First-principles data

At the HSE06 level, amorphous Ge22Si16As11S43.4Se7.7 (remark: a learned potential made the glass) shows a theoretical electronic band gap ignoring tail states of 2.429 eV.
According to HSE06, glassy Ge–As–Se (7 at.% Ge, 21 at.% As and 72 at.% Se) (remark: a learned potential made the glass) has a theoretical electronic band gap ignoring tail states of 2.264 eV.
At the r²SCAN+D3 level, glassy Ga–Ge–Si–S (15 at.% Ga, 34 at.% Ge, 11 at.% Si and 40 at.% S) (remark: a learned potential made the glass) shows a theoretical electronic band gap ignoring tail states of 1.54 eV.
At the HSE06 level, glassy Ga–As–Te–Se (15 at.% Ga, 5 at.% As, 69.6 at.% Te and 10.4 at.% Se) (remark: a learned potential made the glass) shows a theoretical electronic band gap ignoring tail states of 1.275 eV.